At the r2SCAN level, cubic Ti4Rh2N (#227) shows a states at the Fermi level of 1.03 per eV per atom.

According to r2SCAN, orthorhombic NbGe (#19) has a states at the Fermi level of 0.32 per eV per atom.

According to r2SCAN, monoclinic Mn2RhSe4 (#8) has a states at the Fermi level of 0.32 per eV per atom.

According to r2SCAN, triclinic BaAg2Zn2 (#2) has a states at the Fermi level of 0.49 per eV per atom.

At the r2SCAN level, orthorhombic Mg8IrSn2 (#71) shows a states at the Fermi level of 0.29 per eV per atom.

According to r²SCAN+rVV10, monoclinic CoRh2Te6 (#12) has a states at the Fermi level of 0.52 per eV per atom.

At the r2SCAN level, trigonal MgPdInSn (#156) shows a states at the Fermi level of 0.33 per eV per atom.

According to r2SCAN, monoclinic La3CoNi (#12) has a states at the Fermi level of 0.84 per eV per atom.

According to r2SCAN, hexagonal CaFe6As4 (#187) has a states at the Fermi level of 0.48 per eV per atom.

According to r²SCAN+rVV10, monoclinic Sc3Te2Se2 (#12) has a states at the Fermi level of 0.41 per eV per atom.

According to r2SCAN, Ti12In3Bi (Pmmm) has a states at the Fermi level of 0.79 per eV per atom.

According to r2SCAN, cubic Hf6Zr2N (#225) has a states at the Fermi level of 0.95 per eV per atom.

At the r2SCAN level, tetragonal Mg3Rh2 (#127) shows a states at the Fermi level of 0.21 per eV per atom.

According to r2SCAN, monoclinic Ca4AlP (#13) has a states at the Fermi level of 0.31 per eV per atom.

At the r2SCAN level, orthorhombic Pd8AuBi2 (#44) shows a states at the Fermi level of 0.52 per eV per atom.

At the r2SCAN level, Ta2Mo (P4/mmm) shows a states at the Fermi level of 0.86 per eV per atom.

At the r2SCAN level, orthorhombic TiInBi (#70) shows a states at the Fermi level of 0.67 per eV per atom.

According to r2SCAN, YIrCuGe2 (I-4m2) has a states at the Fermi level of 0.68 per eV per atom.

At the r2SCAN level, monoclinic Mg2AgAu3 (#12) shows a states at the Fermi level of 0.24 per eV per atom.

According to r2SCAN, hexagonal Sc2AgAl3 (#187) has a states at the Fermi level of 0.59 per eV per atom.

At the r²SCAN+rVV10 level, Ag4Sn3Te8 (R-3m) shows a states at the Fermi level of 0.35 per eV per atom.

According to r2SCAN, rhombohedral Sc4Rh2PtIn (#166) has a states at the Fermi level of 0.55 per eV per atom.

According to r²SCAN+rVV10, orthorhombic GeTaTe4 (#36) has a states at the Fermi level of 0.49 per eV per atom.

At the r2SCAN level, orthorhombic NiCuZn2 (#59) shows a states at the Fermi level of 0.37 per eV per atom.